First-principles data

| Formula | Space group | Case | Functional | Result |
|---|---|---|---|---|
| Sr$_3$Ga$_2$P$_4$ | C2/c, No. 15 | evaluated at temperature T = 300 K | r²SCAN | 50% thermal conductivity accumulation frequency 42 1/cm; 90% thermal conductivity accumulation frequency 112 1/cm |
| RbBa$_7$Zr$_8$O$_{24}$ | Pm-3m, No. 221 | - | r²SCAN | mass per unit volume 6.02 g/cm3; decomposition energy ΔE$_d$ (compound minus competing phases) 16 meV atom⁻¹; cohesive energy 6.68 eV/atom; DOS at E$_F$ 0.37 per eV per atom |
| Ca4N2Se | Cmcm | - | r²SCAN | ΔE$_{hull}$ 42 meV atom⁻¹; cohesive energy 4.24 eV/atom; mass per unit volume 3.22 g/cm3 |
| cinnabar (mercury sulfide) | - | holes | HSE06 with spin–orbit coupling | thermoelectric power at 600 K and a carrier density of 1e+18 cm⁻³ 713 μV/K; thermoelectric power at 600 K and a carrier density of 1e+19 cm⁻³ 515 μV/K; thermoelectric power at 600 K and a carrier density of 1e+20 cm⁻³ 318 μV/K; thermoelectric power at 600 K and a carrier density of 1e+21 cm⁻³ 132 μV/K |
| Pd$_5$Au$_6$Sn | Immm, No. 71 | - | r²SCAN | principal EFG component V$_{zz}$ at the Sn site 15.9 ×10²¹ V/m²; Sn-site field-gradient asymmetry parameter 0.14 |
| Cs$_2$TlCaCl$_5$ | P4/mmm, No. 123 | - | r²SCAN+rVV10 | ΔE$_{hull}$ 60 meV atom⁻¹; cohesive energy 3.63 eV/atom; mass per unit volume 3.58 g/cm3; energy of formation including the spin-orbit interaction -2.204 eV/atom |
| Ca$_3$Ir$_3$Ge$_8$ | C2/m, No. 12 | - | r²SCAN | DOS(E$_F$) (with SOC) 0.30 per eV per atom |
| cubic ruthenium ditelluride | - | Te monovacancy | r²SCAN with HSE06 band edges | spectral width of the emission at T = 300 K (h⁺ capture, initial q = +1) 0.23 eV |